Simulation summary

| Formula | Symmetry | Case | Theory | Remark | Formation energy [eV/atom] |
|---|---|---|---|---|---|
| Al$_{2}$B$_{24}$C | #34 | - | DFT (r2SCAN) | - | 0.00 |
| Zr$_{2}$WSiGe | #26 | 2 + 2 superlattice | DFT (PBEsol) | - | -0.74 |
| TiPd$_{5}$Si | #123 | - | optB88-vdW | - | -0.63 |
| In$_{6}$N$_{3}$As$_{2}$Sb | #8 | - | DFT (PBEsol) | - | 0.09 |
| Hf$_{2}$TeSH$_{2}$Br$_{2}$ | #6 | - | r²SCAN+D3(BJ) | - | -1.30 |
| Sr$_{2}$WMoO$_{8}$ | #82 | - | DFT (PBEsol) | - | -2.66 |
| Li$_{8}$Hf$_{7}$N$_{12}$ | #12 | - | DFT (r2SCAN) | - | -1.52 |
| Sc$_{8}$P$_{3}$Te$_{4}$S | #166 | - | DFT (r2SCAN) | - | -1.62 |
| Nb$_{7}$Se$_{12}$ | #12 | - | r²SCAN+rVV10 | - | -1.03 |
| K$_{2}$YO$_{6}$I | #225 | - | MACE-MPA-0 (machine-learned potential) | - | -1.87 |
| NbFe | #221 | - | DFT (r2SCAN) | - | 0.06 |
| SnGe$_{2}$C | #156 | - | vdW-DF2 | doubtful: it includes the strain energy of another functional's geometry | 1.12 |
| PdN$_{6}$O$_{14}$ | #14 | - | DFT (r2SCAN) | - | -0.19 |
| Hf$_{3}$ON | #70 | - | DFT (PBEsol) | - | -1.74 |
| AcRu2Ge2 | I4/mmm | - | DFT (PBEsol) | - | -0.65 |
| Ir$_{2}$ZrIn | #47 | - | DFT (r2SCAN) | - | -0.66 |